{"compound": "orthorhombic Cu(O2)(SeO3)", "space_group": "#19", "method": "r2SCAN", "cell volume V [Å³]": 407.1, "number of atoms in the cell": 28}
{"compound": "tetragonal BeNaAgSiSe4", "space_group": "#82", "method": "PET-OMat-S (machine-learned potential)", "cell volume V (16 atoms) [Å³]": 377.2, "volume per atom [Å³]": 23.58}
{"compound": "cubic Sb2PAs", "space_group": "#198", "method": "PBE", "cell volume V (16 atoms) [Å³]": 466.7}
{"compound": "trigonal Li2CuCl3", "space_group": "#164", "method": "PBEsol", "cell volume V [Å³]": 96.59, "number of atoms in the cell": 6, "volume per atom [Å³]": 16.10}
{"compound": "tetragonal HfRhPdZn", "space_group": "#119", "method": "r2SCAN", "cell volume V (8 atoms) [Å³]": 123.7}
{"compound": "tetragonal SrZnSi2N4", "space_group": "#82", "method": "r2SCAN", "cell volume V [Å³]": 189.2, "number of formula units Z": 2}
{"compound": "monoclinic MnNi8Al2", "space_group": "#12", "method": "r2SCAN", "cell volume V (Z = 2) [Å³]": 246.2}
{"compound": "monoclinic Cu2B2S2TeSe", "space_group": "#5", "method": "PBEsol", "cell volume V [Å³]": 257.1, "number of atoms in the cell": 16, "volume per atom [Å³]": 16.07}
{"compound": "orthorhombic In2SnS4", "space_group": "#63", "method": "r2SCAN", "cell volume V (28 atoms) [Å³]": 623.3}
{"compound": "tetragonal Dy2Pd3ZnSi4", "space_group": "#115", "method": "MACE-MPA-0 (machine-learned potential)", "cell volume V (10 atoms) [Å³]": 173.3, "volume per atom [Å³]": 17.33}
{"compound": "trigonal Li5PdCuSi2", "space_group": "#156", "method": "r2SCAN", "cell volume V [Å³]": 123.8, "number of formula units Z": 1}
{"compound": "tetragonal Ag4InSn2Sb", "space_group": "#139", "method": "MACE-MPA-0 (machine-learned potential)", "cell volume V [Å³]": 393.4, "number of atoms in the cell": 16}